Simulation summary

r2SCAN meta-GGA run on divanadium hydride(111) surface in C2/m, No. 12 finished: γ_surf = 2.27 J m-2
r2SCAN meta-GGA run on HfAuAl in F-43m, at 300 K finished: median free path ℓ of the phonons that carry heat = 180 nm, median phonon group velocity (heat-carrying modes) = 2.1 km s⁻¹, median τ_ph (heat carriers) = 73 ps
r2SCAN+D3(BJ) run on SrTl(110) surface in Pm3̄m, No. 221, 14.2 Å film finished: work function = 3.14 eV
r2SCAN meta-GGA run on Ag2SiS3 in Cmc21 (remark: without LO-TO splitting) finished: highest Γ-point phonon frequency = 569 cm^-1
r2SCAN+rVV10 run on CrB-type NiB(010)/cubic BaS(100) finished: minimum interfacial distance = 2.88 angstrom, interface dipole potential = 2.12 eV
r2SCAN+rVV10 run on Tl₂PbHfS₄ in C2/c, No. 15 finished: effective mass of electrons at an angle of 23° to [101̄] = 0.24 m₀, m_e* along b = 0.34 m₀, effective mass of electrons at an angle of 22° to [101] = 0.43 m₀
r2SCAN meta-GGA run on Ba2Sr8Pd in P-1 finished: computed energy gap = 0.00 eV
r2SCAN+rVV10 run on orthorhombic perovskite-type LaScO₃(100) covered by Hf(0001) (remark: this method failed a lab check: a work of adhesion's change between two substrates) finished: ideal work of separation (W_sep) = 2.16 J m-2, adhesion work (no more than twice the surface energy of the metal) = 2.16 J m-2, wetting angle = 90.2 °
r2SCAN meta-GGA run on La₃Bi₂Se in Immm, No. 71, on the lattice of La3Bi2Te finished: average DOS within approximately ±0.2 eV of the Fermi level = 0.396 states/eV per atom
r2SCAN+rVV10 with HSE06 band edges run on I4/mmm SrO2(001) on P63/mmc MoTe2(0001) finished: valence band offset ΔE_v (positive if lower in the substrate) = -1.11 eV, conduction band offset ΔE_c (positive if lower in the substrate) = 2.38 eV
r2SCAN meta-GGA run on Ba2CaCu4O8 in Cmmm finished: magnetization M = 0.00 μB/atom
r2SCAN meta-GGA run on orthorhombic molybdenum nickel boride finished: shortest B–B distance = 1.84 angstrom, d_NN(Ni–B) = 2.08 angstrom, d_NN(Mo–B) = 2.32 angstrom
r2SCAN meta-GGA run on BaSr₃Ag in P2₁/m, No. 11 finished: Ba 5p orbital occupancy per atom = 6.0, centre of gravity of the occupied Ba 5p states with respect to the Fermi energy = -14.78 eV, Ag 4d orbital occupancy per atom = 9.9, centre of gravity of the occupied Ag 4d states with respect to the Fermi energy = -5.09 eV
r2SCAN meta-GGA run on Sr₂ZnIrO₆ in I4/m, No. 87 finished: bulk-to-shear modulus ratio = 3.67, speed of sound (longitudinal) = 5.36 km s⁻¹, shear sound velocity = 2.40 km s⁻¹, average acoustic velocity = 2.70 km s⁻¹, Debye temperature = 348 K, minimal lattice thermal conductivity (k_min) = 1.1 W m-1 K-1
r2SCAN with HSE06 band edges run on Si(111) contacted by Gd₅Si₃, with B segregation (remark: this method failed its lab check; 4f levels left out) finished: Schottky barrier height for electrons = 0.24 eV, Schottky barrier height for holes = 0.88 eV
r2SCAN-L run on PtGe3Se4Te4 in Cm (remark: doubtful: it includes the strain energy of another functional's geometry) finished: mixing energy relative to PtSeTe and GeSeTe in the P21/m structure = 55.44 meV per atom
r2SCAN + SOC run on LaPt₂B in P6₂22, No. 180 (remark: The undoped crystal's own electrons and holes change the coefficient by 10 μV/K or more up to 10²¹ per cm³ at 300 K, up to 10²¹ at 600 K and up to 10²¹ at 900 K, and the second set's often at heavier doping and lower temperature too. Those values, of which some even have their sign reversed, hang on the overlap, and on giving electrons and holes the same relaxation time. r2SCAN can close a real gap. HSE06 gives these bands no gap) finished: Seebeck coefficient S of the undoped material at 300 K = 0 μV K⁻¹, Seebeck coefficient S of the undoped material at 600 K = -1 μV K⁻¹, Seebeck coefficient S of the undoped material at 900 K = -3 μV K⁻¹
r2SCAN meta-GGA run on Co₂Rh₅Ir₃ in C2/m, No. 12 finished: V_zz(Co) = -2.64 ×10²¹ V/m², η of the EFG at Co = 0.27, absolute value of the nuclear quadrupole coupling constant of cobalt = 26.8 MHz, highest NQR transition frequency for Co = 5.70 MHz
r2SCAN meta-GGA run on D019 La₃Al(0001) surface, top layer La₃Al, then La₃Al finished: shift of the outer La atoms toward the vacuum, relative to the slab midplane = -0.01 angstrom, shift of the outer Al atoms toward the vacuum, relative to the slab midplane = -0.11 angstrom
r2SCAN meta-GGA run on Cu2BeSiSe4 in I-42m finished: d_NN(Be–Se) = 2.28 angstrom, d_NN(Si–Se) = 2.32 angstrom, d_NN(Cu–Se) = 2.38 angstrom
r2SCAN meta-GGA run on Ni₂Ir₂Cu in P1̄, No. 2 finished: Fermi-level density of states g(E_F) in the presence of SOC = 0.98 per eV per atom, atomisation energy per atom including spin-orbit effects = 5.13 eV atom⁻¹
r2SCAN meta-GGA run on Rb5Li6B11O22 in C2 (remark: signs depend on the cell's orientation) finished: ionic Pockels coefficient r41 = 0.68 pm/V, ionic Pockels coefficient r12 = 0.64 pm/V, ionic Pockels coefficient r52 = -0.60 pm/V, ionic Pockels coefficient r61 = 0.18 pm/V, ionic Pockels coefficient r22 = 0.06 pm/V, ionic Pockels coefficient r43 = -0.14 pm/V
r2SCAN meta-GGA run on La₂ZnGa in P4/mmm, No. 123 finished: d_NN(La–Ga) = 3.26 angstrom, d_NN(La–Zn) = 3.26 angstrom
r2SCAN meta-GGA run on Y3GaOS in P21/m finished: G = 42.0 GPa, elastic modulus = 104 GPa, Poisson ratio (ν) = 0.24, calculated density = 4.64 g/cm3, modulus of hydrostatic compression = 65.7 GPa, universal elastic anisotropy index = 0.58
r2SCAN meta-GGA run on Y₃Cu₁₁ in Immm, No. 71 finished: CIELAB lightness L* = 80, CIELAB a* = 2, CIELAB yellow-blue coordinate b* = 1, C*_ab = 3
r2SCAN meta-GGA run on Li4PdPtH4 in P4/mmm finished: Fermi-level density of states g(E_F) in the presence of SOC = 0.09 per eV per atom
r2SCAN meta-GGA run on Sc₄IrZn₂Al in R3̄m, No. 166 finished: d_NN(Sc–Ir) = 2.72 angstrom, d_NN(Sc–Zn) = 2.79 angstrom, d_NN(Sc–Al) = 2.92 angstrom
r2SCAN meta-GGA run on HfVF₆ in R3̄, No. 148 finished: calculated density = 4.40 g/cm3, energy relative to competing phases = 0 meV per atom, cohesive energy = 5.73 eV atom⁻¹
HSE06 hybrid DFT run on thorium disulfide(110) surface in Fm3̄m, No. 225, 11.7 Å film finished: computed energy gap = 2.60 eV
r2SCAN+rVV10 run on CaYbI₄ in P2/m, No. 10 finished: effective hole mass parallel to b = 28 m₀
r2SCAN+rVV10 run on C₁₄H₃₀O₂₂S₂Zn in P1̄, No. 2 finished: m_e* along b = 3.3 m₀, effective mass of conduction electrons along a direction inclined 8° to the reciprocal lattice vector a* = 11 m₀
r2SCAN+rVV10 run on P3221 SiO2(10-10) on F-43m ZnS(110) finished: minimum interfacial distance = 1.83 angstrom